First-principles data

1. RbCaInP2 (P-4m2): DFT (PBE) calculated E_gap 0.75 eV
2. Li7Si3 (C2/m): DFT (PBE) calculated E_gap 0.00 eV
3. As2O5 (I2_13): hybrid DFT (HSE06) calculated E_gap 4.60 eV
4. HfSn3Se2S6, sheet: HSE06@PBE calculated E_gap 1.38 eV